According to DFT-r2SCAN, La$_2$NbRh$_4$As$_3$ in P$\bar{4}$m2 has a field gradient Vzz (La) of -2.56 ×10²¹ V/m², a field gradient's asymmetry (La) of 1, a quadrupole coupling size (La) of 12.8 MHz, a highest NQR line (La) of 2.44 MHz, a field gradient Vzz (Nb) of 1.75 ×10²¹ V/m² and a field gradient's asymmetry (Nb) of 0.00.

At the DFT-r2SCAN level, Ag$_5$BiS$_5$ in C2/m shows a field gradient Vzz (Bi) of -10.3 ×10²¹ V/m², a field gradient's asymmetry (Bi) of 0.89, a quadrupole coupling size (Bi) of 105 MHz and a highest NQR line (Bi) of 16.4 MHz.